P on Se's site in MgZn3Se4 (I-42m) was studied in r²SCAN, against HSE06's band edges, where its deepest defect energy level (above the VBM or below the CBM, whichever is closer) equals 0.92 eV and its P acceptor ionization energy equals 0.92 eV.
The Mg interstitial in cubic SnS₂ (No. 227) was studied in a hydrogen-like model (on r²SCAN's band mass) (remark: a hydrogen-like estimate), where its deepest defect energy level (above the VBM or below the CBM, whichever is closer) equals 0.17 eV.